## Pd$_{2}$PtSn$_{4}$ in R$\bar{3}$m
r²SCAN results
cell volume V (hexagonal axes): 445.0 Å³
number of atoms in the cell: 21
volume per atom: 21.19 Å³